DFT results

DFT (r2SCAN) predicts that Ti2O(PO4)2 (P-1, triclinic) (remark: without LO-TO splitting) has a highest-frequency Γ mode without LO–TO splitting of 1204 cm-1.